First-principles data

monoclinic Co$_{2}$Pt$_{2}$NiAl (C2/m, #12) by PBEsol → cell volume 149.7 Å³, number of formula units Z 2, volume per atom 12.48 Å³
monoclinic LaSc$_{3}$As$_{4}$Se$_{4}$ (Pm, #6) by PBEsol → cell volume 246.5 Å³, number of atoms in the cell 12